With r2SCAN+SOC, we obtain for Fe15 La2 Mn2 (space group No. 166) a magnetic anisotropy constant of 0.069 MJ/m³, a magnetic anisotropy energy of 0.0071 meV per magnetic atom and a spin magnetisation of 1.89 T.
With r2SCAN+SOC, we obtain for Co1 Hf1 Mn1 Zr1 (space group No. 99) a magnetic anisotropy constant of 2.30 MJ/m³ and a magnetic anisotropy energy of 0.49 meV per magnetic atom.
With r2SCAN+SOC, we obtain for Zn2InF8 (space group P-1) a magnetic anisotropy constant of 0.0057 MJ/m³, a magnetic anisotropy energy of 0.0024 meV per magnetic atom and a spin magnetisation of 0.08 T.
Calculations on Cu5 Ni6 Pt1 (space group No. 71) with r2SCAN+SOC yield a magnetic anisotropy constant of 1.02 MJ/m³, a magnetic anisotropy energy of 0.14 meV per magnetic atom, a magnetic anisotropy field of 9.6 T, a magnetic hardness parameter of 4.23, a bound on the energy product of 14 kJ/m³ and a spin magnetisation of 0.27 T.
With r2SCAN+SOC, we obtain for Co2 In1 Sc6 (space group No. 71) a magnetic anisotropy constant of 0.025 MJ/m³ and a magnetic anisotropy energy of 0.014 meV per magnetic atom.
Calculations on Cr3 Rh4 Si1 (space group No. 139) with r2SCAN+SOC yield a magnetic anisotropy constant of -2.35 MJ/m³ and a magnetic anisotropy energy of -0.52 meV per magnetic atom.
With r2SCAN+SOC, we obtain for Cr2 Se3 (space group No. 166) a magnetic anisotropy constant of -0.34 MJ/m³, a magnetic anisotropy energy of -0.11 meV per magnetic atom and a spin magnetisation of 0.69 T.